At the MACE-MPA-0 (machine-learned potential) level, NbAuAl [I4mm] shows a VRH shear modulus G of 60.75 GPa, a VRH-averaged elastic modulus E of 163.0 GPa, a relative energy E_rel (reference: P63/mmc structure) of -8.17 meV per atom, a VRH Poisson's ratio of 0.342, a polycrystalline P-wave velocity of 4.860 km s⁻¹ and a transverse wave speed cT in a polycrystalline solid of 2.384 km s⁻¹. According to r²SCAN with HSE06 band edges, the crystalline TaTiC2–amorphous Al2O3 interface, with 2 interfacial O atoms per nm² (remark: a learned potential made the glass; doubtful) has a p-type Schottky barrier of 2.692 eV. According to r²SCAN+rVV10, Ca3BiP [Pnma] has a principal EFG component Vzz at the Bi site of -11.0 ×10²¹ V/m², an electric field gradient asymmetry η at the bismuth nucleus of 0.04, an absolute value of the nuclear quadrupole coupling constant of bismuth of 112 MHz, a highest nuclear quadrupole resonance frequency of bismuth of 18.7 MHz, a principal EFG component Vzz at the P site of -1.27 ×10²¹ V/m² and an electric field gradient asymmetry η at the phosphorus nucleus of 0.88. At the r²SCAN level, NaNbO3 [Pc] shows a maximum longitudinal piezoelectric constant e33 of 7.59 C m⁻², a maximum longitudinal piezoelectric coefficient d33 of 156.0 pC/N, a g33,max of 87.4 mV m/N, a max. piezoelectric shear coefficient d_shear of 299.9 pC/N, a hydrostatic piezoelectric coefficient dh of 25.4 pC/N and a largest squared coupling factor of the longitudinal thickness mode of 43.6 %. According to rev-vdW-DF2, C5N4 [R3c] (+2% biaxial strain in the (11-20) plane) has an atomic volume of 14.5 A^3/atom. According to r²SCAN, CaMgIn2 [Pnma] has an ε2^inter(0.5 eV) of 52, an ε2^inter(0.75 eV) of 35, an ε2^inter(1 eV) of 34, an ε2^inter(1.25 eV) of 42, an ε2^inter(1.5 eV) of 46 and an ε2^inter(2 eV) of 33. According to r²SCAN, Y3PdAl3Si2 [P-62m] has a volume-specific absorption cross-section σ_abs/V of a small sphere in H₂O (400–700 nm) of 11 μm²/μm³ and a volume-specific absorption cross-section σ_abs/V of a small sphere in H₂O (700–1350 nm) of 4.3 μm²/μm³. According to r²SCAN+U shifted to the HSE06 gap, Mn6O7F5 [Amm2] has a calculated absorption threshold measured from the band-gap energy of 0.24 eV, an optical absorption edge at 10 μm⁻¹ (direct transitions only) of 2.94 eV, an α_direct at λ = 589 nm of 0.00 per μm and an ideal PCE at 0.5 μm absorber thickness (direct transitions only) of 11.3 %.